DFT (PBEsol) predicts that Sr$_{4}$Ag$_{3}$AuBi$_{4}$ (Cm) has a computed electronic band gap of 0.00 eV. HSE06 hybrid DFT gives a substitutionally disordered alloy of Cu$_{2}$Cd$_{0.667}$Mg$_{0.333}$SiSe$_{4}$ (Pmn2$_{1}$) a computed electronic band gap of 1.73 eV. HSE06 hybrid DFT gives Rb$_{3}$LiSc$_{2}$Cl$_{9}$ (P$\bar{3}$m1) a computed electronic band gap of 0.00 eV. HSE06 hybrid DFT predicts that Nb$_{3}$Co$_{4}$Ge$_{4}$ (Immm) (lattice parameters set to Hf$_{3}$Co$_{4}$Ge$_{4}$ values) has a computed electronic band gap of 0.00 eV. r2SCAN meta-GGA gives Ba2HfTaS6 (R-3m) a computed electronic band gap of 0.00 eV. rVV10 predicts that Hf$_{2}$TiSe$_{2}$Te$_{4}$ (C2/m) has a computed electronic band gap of 0.00 eV. HSE06 hybrid DFT gives Ca2MnZnO2SeS (P3m1) a computed electronic band gap of 2.18 eV. HSE06 hybrid DFT predicts that monoclinic Li$_{3}$V$_{2}$(PO$_{4}$)$_{3}$ has a computed electronic band gap of 3.12 eV. HSE06 hybrid DFT predicts that BiMnSbO6 (P312) has a computed electronic band gap of 2.43 eV. HSE06 hybrid DFT predicts that CaErO(BO$_{3}$) (Pnma) (remark: 4f levels left out) has a computed electronic band gap of 6.09 eV. r2SCAN meta-GGA gives cesium hexaiodostannate (Fm$\bar{3}$m) a computed electronic band gap of 0.46 eV. WC gives MgRh$_{5}$P (P4/mmm) (lattice parameters set to MgPt$_{5}$P values) a computed electronic band gap of 0.00 eV. DFT (PBEsol) gives In$_{2}$Ga$_{2}$PN$_{2}$Sb (P$\bar{4}$) (superlattice period 2 + 2) a computed electronic band gap of 0.00 eV. HSE06 hybrid DFT predicts that SnSbO$_{4}$ (Cmmm) has a computed electronic band gap of 1.22 eV. DFT (PBEsol) predicts that HgZn$_{3}$S$_{3}$Te (R3m) has a computed electronic band gap of 0.00 eV. HSE06 hybrid DFT predicts that Ta$_{3}$V$_{2}$N$_{5}$ (P$\bar{6}$m2) has a computed electronic band gap of 0.00 eV.